Calculated properties

Task: estimate the r2SCAN meta-GGA result for VMo3N4 (space group No. 187).
Answer: elastic constant C33 801.0 GPa, elastic constant C44 159.4 GPa, Poisson's ratio (Hill average) 0.262, longitudinal speed of sound in a polycrystal 8.706 km/s, transverse speed of sound in a polycrystal 4.945 km/s and elastic Debye temperature 767.9 K

Task: estimate the DFT (PBEsol) result for CaSi2 (space group I41/amd).
Answer: elastic constant C33 185.2 GPa, elastic constant C44 44.93 GPa, Poisson's ratio (Hill average) 0.274, longitudinal speed of sound in a polycrystal 6.484 km/s, transverse speed of sound in a polycrystal 3.620 km/s and elastic Debye temperature 441.9 K